Calculations on Pd2Se (C2/c) with r²SCAN yield an interband imaginary permittivity ε″ at 3 eV of 10 and an interband imaginary permittivity ε″ at 5 eV of 5.2.
With r²SCAN, we obtain for YLaGe2 (Amm2) a d ln M/d ln V of -0.55 and a bulk modulus under hydrostatic loading of 74.3 GPa.
With r2SCAN+U, we obtain for CeYbSi2O7 (C2) a PDOS(E_F) of cerium 5d orbitals per eV per atom of Ce of 0.006, a PDOS(E_F) of cerium 4f orbitals per eV per atom of Ce of 4.95, a PDOS(E_F) of ytterbium 5d orbitals per eV per atom of Yb of 0.006, a PDOS(E_F) of ytterbium 4f orbitals per eV per atom of Yb of 4.69, a PDOS(E_F) of silicon 3p orbitals per eV per atom of Si of 0.004 and a PDOS(E_F) of oxygen 2p orbitals per eV per atom of O of 0.025.
Calculations on W2Bi3SbO12 (P1) with r²SCAN (remark: signs depend on the cell's orientation) yield a d31 of 17.5 pC/N, a d32 of 21.8 pC/N, a d33 of -35.3 pC/N, a d34 of 26.4 pC/N, a d35 of 0.0 pC/N and a d36 of 7.9 pC/N.
Calculations on Pa2RhC2 (I4/mmm) with r²SCAN yield a mean imaginary part of the interband dielectric function from 800 to 2500 nm of 18.
Calculations on marcasite-type OsP2 (Pnnm) (at 600 K) with r²SCAN yield a phonon thermal conductivity along the a axis of 18 W m-1 K-1, a b-axis lattice thermal conductivity of 18 W m-1 K-1 and a lattice thermal conductivity along [001] of 18 W m-1 K-1.
With r2SCAN+rVV10, we obtain for YTeI (Pmmn) an energy above hull (E_hull) of 4 meV/atom, an E_coh per atom of 4.42 eV per atom, a density ρ of 4.99 g/cm3 and an energy of formation including the spin-orbit interaction of -1.640 eV per atom.
Calculations on WLaSrBaO6 (P-1) with r2SCAN+U yield a vibrational free energy at 50 K of 49 meV/atom, a vibrational free energy at 100 K of 46 meV/atom, a vibrational free energy at 200 K of 32 meV/atom, a vibrational free energy at 298 K of 8 meV/atom, a vibrational free energy at 600 K of -103 meV/atom and a vibrational free energy at 1000 K of -309 meV/atom.
Calculations on InSnRbCl6 (P312) with GGA-PBEsol yield a CBM effective mass of 1.13 mₑ.
Calculations on Sn3AgSc2 (C2/c) with r²SCAN yield a principal EFG component V_zz at the Sc site of 1.54 ×10²¹ V/m², an EFG asymmetry parameter η at the Sc site of 0.75, a Sc NQCC (absolute value) of 8.18 MHz, a max. NQR freq. (Sc) of 1.65 MHz, a principal EFG component V_zz at the Ag site of 3.67 ×10²¹ V/m² and an EFG asymmetry parameter η at the Ag site of 0.56.
With r2SCAN+rVV10 with HSE06 band edges, we obtain for a substitutional lithium impurity at the magnesium site in B3 MgTe (remark: further charges may be stable) a number of singly occupied orbitals in the 0 charge state of 1 and a number of singly occupied orbitals in the -1 charge state of 0.00.
With r²SCAN, we obtain for Ag7Se (Fm-3m) a free-carrier plasma energy without interband screening of 4.99 eV, a plasmonic FOM (−Re ε/Im ε) at 633 nm of 1.3, a solar absorptance at zero transmittance of 31 %, a T_lum (film thickness 10 nm) of 35 % and a mean imaginary part of the interband dielectric function from 800 to 2500 nm of 46.
Calculations on PaCs3Se8 (I-42m) with r2SCAN+rVV10 yield a ΔE(VB1–VB2) of 0.30 eV.
Calculations on Tb5O4(SeO3)2Cl3 (C2/m) with r²SCAN yield a mean Tb Bader volume of 14.1 Å³, a mean Se Bader volume of 14.7 Å³, a mean Cl Bader volume of 30.3 Å³ and a mean O Bader volume of 13.5 Å³.
Calculations on the (111) surface of spinel MgRh2O4 (Fd-3m) (ending in half a plane of Rh over Mg, from the bulk band edges) with r²SCAN yield a surface ionization potential of 3.86 eV.
Calculations on As 3d in BiGa8As7 (F-43m) (reference: arsenic, in space group 166) with r²SCAN yield a BE relative to the VBM of 40.76 eV, a chemical shift of the core level of -0.94 eV, a core-level shift in the initial-state approximation of -1.16 eV and a screening contribution to the core-level shift of 0.22 eV.